Computed values

We ran MACE-MPA-0 (machine-learned potential) on cubic Cs$_2$CuSbCl$_6$ and found that its unit cell volume is 1183 Å³, its number of formula units Z is 4 and its volume per atom is 29.58 Å³.